Calculated properties

| compound | space group | functional | electron effective mass m* [m_e] |
|---|---|---|---|
| Cs2LiScCl6 | R-3m | r2SCAN+rVV10 | 7.60 |